First-principles data

According to PBEsol, HfWB2 (Amm2) has a cell volume V of 89.76 Å³, a number of formula units Z of 2 and a volume per atom of 11.22 Å³.
According to HISS, PtMn (P4/mmm) has a cell volume V of 30.72 Å³ and a number of atoms in the cell of 2.
At the PBEsol level, Mg2CdZnS4 (R-3m) shows a cell volume V (hexagonal axes, 24 atoms) of 423.2 Å³.
According to r2SCAN, CoNiCu2 (R3m) has a cell volume V (hexagonal axes, 12 atoms) of 132.7 Å³.
According to HSE06, Al3Ga5N4P4 (P1) has a cell volume V (16 atoms) of 242.1 Å³.
At the r2SCAN level, beta′-AgZn (Pm-3m) shows a cell volume V of 31.09 Å³ and a number of atoms in the cell of 2.
According to r2SCAN+D4, Li14Pt5B10C10 (R-3m) has a cell volume V (hexagonal axes, 117 atoms) of 1066 Å³.
At the r2SCAN+rVV10 level, Rb2GaAlF6 (Fm-3m) shows a cell volume V of 628.8 Å³ and a number of atoms in the cell of 40.
According to PET-OMAD-S+D3(BJ) (machine-learned potential), Cu2CdSnSSe3 (Cm) has a cell volume V of 357.2 Å³ and a number of formula units Z of 2.
At the SevenNet-l3i5 (machine-learned potential) level, AlMoCo10 (R-3) shows a cell volume V (hexagonal axes, Z = 3) of 407.7 Å³.
According to r2SCAN, rock-salt ZrN (Fm-3m) has a cell volume V of 96.48 Å³ and a number of atoms in the cell of 8.
According to PBEsol, Ni4AgCoSn2 (R3m) has a cell volume V (hexagonal axes) of 322.0 Å³, a number of formula units Z of 3 and a volume per atom of 13.42 Å³.
According to PET-OMat-S (machine-learned potential), Ga2AlSb3 (P3m1) has a cell volume V of 180.5 Å³ and a number of atoms in the cell of 6.
According to PBE+D3(BJ), trigonal Te (P3_121) has a cell volume V of 98.04 Å³, a number of atoms in the cell of 3 and a volume per atom of 32.68 Å³.
According to r2SCAN+rVV10, Sc2SnO5 (P-1) has a cell volume V (Z = 4) of 370.9 Å³ and a volume per atom of 11.59 Å³.
At the r2SCAN level, ZrTa4Co (P4/mmm) shows a cell volume V (Z = 1) of 104.5 Å³.
According to PET-OMat-S (machine-learned potential), RuPt4Au (Amm2) has a cell volume V (Z = 2) of 188.8 Å³.
At the PBE level, Sn2SiGeS8 (C2) shows a cell volume V (24 atoms) of 645.8 Å³ and a volume per atom of 26.91 Å³.
According to r2SCAN, Ru3Ge (Fm-3m) (remark: doubtful) has a cell volume V of 225.6 Å³ and a number of formula units Z of 4.
At the PBEsol level, Ruddlesden-Popper Sr2ZrO4 (I4/mmm) shows a cell volume V (14 atoms) of 212.9 Å³.
At the r2SCAN level, K7CaGd2B15O30 (R32) shows a cell volume V (hexagonal axes, Z = 3) of 2333 Å³ and a volume per atom of 14.14 Å³.
At the HSE06+D3 level, KSnP (R3m) shows a cell volume V (hexagonal axes) of 249.6 Å³ and a number of atoms in the cell of 9.
At the r2SCAN+rVV10 level, K2Se5 (P212121) shows a cell volume V of 811.4 Å³ and a number of formula units Z of 4.
At the MACE-MPA-0 (machine-learned potential) level, Fe3C2 (I4/mmm) shows a cell volume V of 90.50 Å³ and a number of formula units Z of 2.